Simulation summary

Crystal & Space group & Theory & Result & experiment \\
\hline
monoclinic Pt3RhGe4 & Pm, #6 & DFT-r2SCAN & shear modulus 70.6 GPa; Young's modulus 186 GPa; Poisson ratio 0.32; density 12.7 g/cm³; hydrostatic bulk modulus 168 GPa; universal anisotropy index 0.30 & - \\
monoclinic AgRhLa2 & P2_1/m, #11 & DFT-r2SCAN & shear modulus 10.2 GPa; Young's modulus 28.6 GPa; Poisson ratio 0.41; density 7.61 g/cm³; hydrostatic bulk modulus 47.9 GPa; universal anisotropy index 4.8 & - \\
hexagonal CrN & P-6m2, #187 & DFT-r2SCAN & shear modulus 192.3 GPa; Young's modulus 451 GPa & CrN (B1-NaCl, Fm-3m): Young's modulus 400 GPa \\
hexagonal SnPdY & P-62m, #189 & DFT-r2SCAN & shear modulus 48.9 GPa; Young's modulus 127 GPa; Poisson ratio 0.29; density 8.00 g/cm³; hydrostatic bulk modulus 102 GPa; universal anisotropy index 0.29 & - \\
triclinic Nb2CrCa2O8 & P-1, #2 & r2SCAN+U & shear modulus 39.5 GPa; Young's modulus 104 GPa; Poisson ratio 0.32; density 4.51 g/cm³; hydrostatic bulk modulus 82.6 GPa; universal anisotropy index 2.4 & - \\
monoclinic BeP2 & P2_1/c, #14 & DFT-r2SCAN & shear modulus 67.9 GPa; Young's modulus 162 GPa; Poisson ratio 0.19; density 2.42 g/cm³; hydrostatic bulk modulus 86.8 GPa; universal anisotropy index 0.16 & BeP2 (phase not stated): density 2.49 g/cm³ \\
tetragonal Au4NiMg5 & P4/mmm, #123 & DFT-r2SCAN & shear modulus 32.9 GPa; Young's modulus 88.3 GPa; Poisson ratio 0.34; density 9.60 g/cm³; hydrostatic bulk modulus 93.4 GPa; universal anisotropy index 3.5 & - \\
hexagonal InPdTb & P-62m, #189 & DFT-r2SCAN & shear modulus 30 GPa; Young's modulus 81 GPa & - \\
hexagonal AlMn6ScGe5 & P-6m2, #187 & DFT-r2SCAN & shear modulus 97 GPa; Young's modulus 230 GPa & - \\
defect chalcopyrite Ga2CdTe4 & I-4, #82 & DFT-r2SCAN & shear modulus 17.6 GPa; Young's modulus 44.3 GPa & - \\
orthorhombic InAgSe2 & - & r2SCAN+rVV10 & shear modulus 12 GPa; Young's modulus 34 GPa & - \\
orthorhombic AlMn6Ge & Cmmm, #65 & DFT-r2SCAN & shear modulus 85 GPa; Young's modulus 205 GPa & - \\
cubic Co3MnV2Si2 & Pn-3m, #224 & DFT-r2SCAN & shear modulus 122 GPa; Young's modulus 315 GPa & - \\
rhombohedral TaLi6Se4Br3 & R3, #146 & DFT-r2SCAN & shear modulus 9 GPa; Young's modulus 24 GPa & - \\
tetragonal RuNiZr2Sb2 & I-42d, #122 & DFT-r2SCAN & shear modulus 73.3 GPa; Young's modulus 187 GPa; Poisson ratio 0.28; density 8.11 g/cm³; hydrostatic bulk modulus 142 GPa; universal anisotropy index 0.02 & - \\
rhombohedral PbCu4P10 & R3m, #160 & DFT-r2SCAN & shear modulus 54.6 GPa; Young's modulus 133 GPa; Poisson ratio 0.22; density 4.60 g/cm³; hydrostatic bulk modulus 78.2 GPa; universal anisotropy index 0.63 & - \\